Computed values

Within DFT-r2SCAN, monoclinic Na3 S3 Se1 V1 (Cc, #9) is found to have a magnetic moment of 0.00 μB/formula unit.
Within OFR2, MgMnZn2N (P4/mmm) (remark: not the ground state) is found to have a magnetic moment of 2.80 μB/formula unit.
Within r²SCAN+U, monoclinic Ac1 Co1 O3 (C2/c, #15) is found to have a total spin moment of 0.00 μB per formula unit.
Within r²SCAN+U, BiNi2InO6 (R3) is found to have a magnetic moment of 0.00 μB/formula unit.
Within DFT-r2SCAN, tetragonal Ag1 Mn2 (I4/mmm, #139) is found to have a net moment per formula unit of 0.00 μB.
orthorhombic Ba1 F5 Tl1 (Pbcm, #57) was studied in r²SCAN+rVV10, where its total spin moment equals 0.00 μB per formula unit.
Within DFT-r2SCAN, double perovskite Ca2ScTaO6 is found to have a net moment per formula unit of 0.00 μB.
Within DFT-PBE, LuHfNbO6 (Pc) is found to have a total magnetization of 0.00 μB per formula unit.